HSE06 + spin-orbit coupling run on ε-indium monoselenide, holes in the valence band finished: S (900 K, doping 1e+18 cm⁻³) = 558 μV/K, S (900 K, doping 1e+19 cm⁻³) = 362 μV/K, S (900 K, doping 1e+20 cm⁻³) = 173 μV/K
r2SCAN + spin-orbit coupling run on SrAl2O4 (strontium aluminate) (space group P21, monoclinic), electron transport finished: S (900 K, doping 1e+18 cm⁻³) = -530 μV/K, S (900 K, doping 1e+19 cm⁻³) = -334 μV/K, S (900 K, doping 1e+20 cm⁻³) = -153 μV/K
HSE06 + spin-orbit coupling run on Ca3In2P4 (space group Pnnm, orthorhombic), electron transport finished: S (900 K, doping 1e+18 cm⁻³) = -614 μV/K, S (900 K, doping 1e+19 cm⁻³) = -417 μV/K, S (900 K, doping 1e+20 cm⁻³) = -224 μV/K, S (900 K, doping 1e+21 cm⁻³) = -68 μV/K
HSE06 + spin-orbit coupling run on pyrite-type tin dioxide, electron transport finished: S (900 K, doping 1e+18 cm⁻³) = -427 μV/K, S (900 K, doping 1e+19 cm⁻³) = -235 μV/K, S (900 K, doping 1e+20 cm⁻³) = -84 μV/K
r2SCAN + spin-orbit coupling run on C6H6N4O3Pb (space group P-1, triclinic), electron transport (remark: The electrons are so heavy that they may hop rather than move in bands, which the calculation assumes) finished: S (900 K, doping 1e+18 cm⁻³) = -758 μV/K, S (900 K, doping 1e+19 cm⁻³) = -559 μV/K, S (900 K, doping 1e+20 cm⁻³) = -360 μV/K, S (900 K, doping 1e+21 cm⁻³) = -148 μV/K
r2SCAN + spin-orbit coupling run on AgAlSe2 (space group P-4m2), electrons finished: S (900 K, doping 1e+18 cm⁻³) = -412 μV/K, S (900 K, doping 1e+19 cm⁻³) = -223 μV/K, S (900 K, doping 1e+20 cm⁻³) = -81 μV/K
HSE06 + spin-orbit coupling run on SrCa2As2 (space group P-3m1, trigonal), holes in the valence band finished: S (900 K, doping 1e+18 cm⁻³) = 687 μV/K, S (900 K, doping 1e+19 cm⁻³) = 490 μV/K, S (900 K, doping 1e+20 cm⁻³) = 298 μV/K, S (900 K, doping 1e+21 cm⁻³) = 145 μV/K
HSE06 + spin-orbit coupling run on YCuSnSe2S (space group Cmcm, orthorhombic), holes in the valence band finished: S (900 K, doping 1e+18 cm⁻³) = 733 μV/K, S (900 K, doping 1e+19 cm⁻³) = 536 μV/K, S (900 K, doping 1e+20 cm⁻³) = 342 μV/K, S (900 K, doping 1e+21 cm⁻³) = 160 μV/K